{"formula": "Y2GeMoO8", "sg": "I-4", "xc": "r²SCAN", "remark": "without LO-TO splitting", "top optical phonon [cm-1]": 881}
{"formula": "MgPt3", "sg": "I4/mmm", "xc": "r²SCAN", "absorption of a small sphere in water (400 to 700 nm) [μm²/μm³]": 13, "absorption of a small sphere in water (700 to 1350 nm) [μm²/μm³]": 3.5}
{"formula": "RhNbGe (111)", "sg": "F-43m", "xc": "r²SCAN", "remark": "may be polar", "surface energy [J/m2]": 2.17}
{"formula": "Au2Sr2AsP", "sg": "P-6m2", "xc": "r²SCAN", "remark": "metallic, and in good metals electrons carry most of the heat", "bulk over shear modulus": 1.72, "longitudinal sound speed [km/s]": 3.89, "transverse sound speed [km/s]": 2.23, "mean sound speed [km/s]": 2.48, "Debye temperature [K]": 256, "minimum lattice thermal conductivity [W/(m K)]": 0.56}
{"formula": "UB4O8", "sg": "C2/c", "xc": "r2SCAN+U", "hole mass (at 2° from c) [m_e]": 1.6, "hole mass (along b) [m_e]": 3.1, "hole mass (at 2° from the normal to the bc plane) [m_e]": 32}
{"formula": "HfS2I2", "sg": "C2/m", "xc": "r2SCAN+rVV10", "cohesive energy [eV/atom]": 4.20, "density [g/cm³]": 5.31, "formation energy with spin-orbit coupling [eV/atom]": -1.036}
{"formula": "GaSc2N3", "sg": "C2/m", "xc": "PET-OMAD-S (machine-learned potential)", "lowest optical phonon at the zone centre (negative if imaginary) [cm⁻¹]": 93.40}
{"formula": "Zn3La4Mg", "sg": "Pmmm", "case": "strontium on the lanthanum site (Sr_La) (next to 6 La, 2 Mg and 6 Zn), 1 in every 16 substituted", "xc": "r²SCAN", "density of states within about 0.4 eV of the Fermi level [states/eV per atom]": 0.928}
{"formula": "Mn2CaSb2", "sg": "P-3m1", "xc": "r2SCAN+rVV10", "vibrational free energy (50 K) [meV/atom]": 25, "vibrational free energy (100 K) [meV/atom]": 20, "vibrational free energy (200 K) [meV/atom]": -3, "vibrational free energy (298 K) [meV/atom]": -37, "vibrational free energy (600 K) [meV/atom]": -186, "vibrational free energy (1000 K) [meV/atom]": -442}
{"formula": "SrZn2YTe4", "sg": "P2/m", "xc": "HSE", "density of states within about 0.2 eV of the Fermi level [states/eV per atom]": 0.388, "shear modulus (Hill average) [GPa]": 12.20, "Young's modulus (Hill average) [GPa]": 32.97, "Poisson's ratio (Hill average)": 0.352, "longitudinal speed of sound in a polycrystal [km/s]": 3.059, "transverse speed of sound in a polycrystal [km/s]": 1.464}
{"formula": "bixbyite indium oxide", "sg": "Ia-3", "case": "silicon on the indium site complexed with interstitial oxygen (Si_In–O_i)", "xc": "HSE", "binding energy (positive if they attract) (Si_In(+1) + O_i(+2) → Si_In–O_i(+3)) [eV]": 0.25, "binding energy (positive if they attract) (Si_In(+1) + O_i(+1) → Si_In–O_i(+2)) [eV]": 0.57, "binding energy (positive if they attract) (Si_In(+1) + O_i(0) → Si_In–O_i(+1)) [eV]": 0.94, "binding energy (positive if they attract) (Si_In(+1) + O_i(-2) → Si_In–O_i(-1)) [eV]": 1.42}
{"formula": "MgLiSb", "sg": "P63mc", "xc": "GGA-PBEsol", "lowest optical phonon at the zone centre (negative if imaginary) [cm⁻¹]": 58.74, "mean electronic relative permittivity": 10.92, "mean lattice thermal conductivity at 300 K [W/(m K)]": 2.981, "lattice thermal conductivity across the c axis at 300 K [W/(m K)]": 2.729, "mean lattice thermal conductivity at 300 K with a single isotope of each element [W/(m K)]": 2.999, "long-wavelength refractive index (mean over directions)": 3.304}
{"formula": "KSn(C2O4)F", "sg": "P21/c", "case": "(100) surface, ending in Sn over O, from the bulk band edges", "xc": "HSE", "surface ionization energy [eV]": 6.16}
{"formula": "PtFeCl6", "sg": "C2/c", "xc": "r2SCAN+U+rVV10", "mean electron mass [m_e]": 5.40}
{"formula": "UNCl (uranium nitride chloride)", "sg": "P4/nmm", "case": "absolute temperature 600 K", "xc": "r²SCAN", "lattice thermal conductivity (a) [W/(m K)]": 4.2, "lattice thermal conductivity (b) [W/(m K)]": 4.2, "lattice thermal conductivity (c) [W/(m K)]": 0.44}
{"formula": "C8H7CuO2S", "sg": "Pc", "xc": "r2SCAN+rVV10", "nearest neighbours (H–C) [Å]": 1.08, "nearest neighbours (C–O) [Å]": 1.22, "nearest neighbours (C–C) [Å]": 1.38, "nearest neighbours (C–S) [Å]": 1.78, "nearest neighbours (Cu–S) [Å]": 2.21}
{"formula": "Bi2Si2O7", "sg": "C2/m", "case": "interstitial hydrogen (H_i), growth conditions giving the lowest defect formation energy", "xc": "r2SCAN with HSE06 band edges", "remark": "further charges may be stable", "formation energy with Fermi level at valence band top (charge +1) [eV]": -1.52, "formation energy with Fermi level at valence band top (charge -1) [eV]": 3.72}
{"formula": "PtCs2Br4", "sg": "P4/mmm", "xc": "r2SCAN+rVV10", "gap slope with pressure [meV/GPa]": -69.1, "theoretical gap slope with log volume [eV]": 0.81, "theoretical least direct gap slope with log volume [eV]": 0.81, "hydrostatic bulk modulus [GPa]": 11.8}
{"formula": "B2 ZnZr (110)", "xc": "DFT-LDA", "work function [eV]": 4.38}
{"formula": "γ-calcium orthogermanate", "case": "aluminum on the germanium site (Al_Ge)", "xc": "r2SCAN with HSE06 band edges", "unpaired electrons (charge 0)": 1, "unpaired electrons (charge -1)": 0.00}
{"formula": "CdAl4SbAsP2Se", "sg": "Pm", "xc": "HSE", "volume [Å³/atom]": 24.0}
{"formula": "ZnTiB2O6", "sg": "P21/c", "xc": "r²SCAN", "mean on site force constant (Zn) [N/m]": 117, "mean on site force constant (Ti) [N/m]": 339, "mean on site force constant (B) [N/m]": 589, "mean on site force constant (O) [N/m]": 331}
{"formula": "YRhSi", "sg": "Pnma", "xc": "r2SCAN with the coupling to phonons", "Sommerfeld coefficient γ in r2SCAN, with any correction for spin-orbit coupling [mJ/(mol K²)]": 4.04}
{"formula": "In5AuY", "sg": "P4/mmm", "xc": "DFT-LDA", "energy of formation [eV/atom]": -0.34}
{"formula": "KCu3S2", "sg": "Fd-3m", "xc": "r2SCAN+rVV10", "density [g/cm³]": 3.98, "energy above competing phases [meV/atom]": 83, "cohesive energy [eV/atom]": 3.75, "experimental value": "KCu3S2 (CsAg3S2 type, C2/m): density = 4.46 g/cm³ (X-ray density, X-ray diffraction)"}
{"formula": "TmH3", "sg": "P-3c1", "xc": "r²SCAN", "interband ε2 (3 eV)": 6.8, "interband ε2 (5 eV)": 6.6}
{"formula": "Cs5I4F", "sg": "I4", "xc": "r2SCAN+rVV10", "field gradient Vzz (I) [×10²¹ V/m²]": -3.28, "field gradient's asymmetry (I)": 0.48, "quadrupole coupling size (I) [MHz]": 54.5, "highest NQR line (I) [MHz]": 15.7, "field gradient Vzz (F) [×10²¹ V/m²]": -0.47, "field gradient's asymmetry (F)": 0.00}
{"formula": "NaBa3TaO6", "sg": "R-3c", "case": "La on Ba's site", "xc": "r2SCAN with HSE06 band edges", "remark": "further charges may be stable", "unpaired electrons (charge +1)": 0.00, "unpaired electrons (charge 0)": 1}
{"formula": "NiK2As2", "sg": "Cmcm", "xc": "r2SCAN+rVV10", "nearest neighbours (Ni–As) [Å]": 2.34, "nearest neighbours (K–Ni) [Å]": 3.19, "nearest neighbours (K–As) [Å]": 3.34}
{"formula": "InGaZnO4 (IGZO)", "sg": "P2/m", "case": "lithium on the zinc site complexed with tin on the gallium site (Li_Zn–Sn_Ga), compositionally ordered alloy", "xc": "r²SCAN", "binding energy (positive if they attract) (Li_Zn(-1) + Sn_Ga(+1) → Li_Zn–Sn_Ga(0)) [eV]": 0.48}
{"formula": "Sr3AsP", "sg": "P21/c", "case": "absolute temperature 300 K", "xc": "r2SCAN+rVV10", "lattice thermal conductivity (a) [W/(m K)]": 1.7, "lattice thermal conductivity (b) [W/(m K)]": 1.3, "lattice thermal conductivity (c) [W/(m K)]": 1.6}
{"formula": "Cu2Si0.5Ge0.5Se3", "sg": "Cc", "case": "random alloy", "xc": "HSE", "gaps to the conduction edge at other points (zone-boundary point k = (0, 1, 0)) [eV]": 1.14}